DFT results

formula & space group & functional & result \\
\hline
Y(OH)$_3$·H$_2$O & Pmn2$_1$, #31 & r2SCAN+rVV10 & volume of the unit cell (20 atoms) 154.6 Å³ \\
LaLu$_5$IrS$_2$ & Amm2, #38 & r2SCAN+SOC & cell volume V (Z = 2) 415.1 Å³ \\
RbSnAs & R3m & PBEsol+D3(BJ) & unit-cell volume (hexagonal axes, 9 atoms) 281.1 Å³ \\
Ta$_5$W$_3$ & Cmmm, #65 & PET-MAD-S 1.6 (machine-learned potential) & volume of the unit cell (Z = 2) 274.0 Å³ \\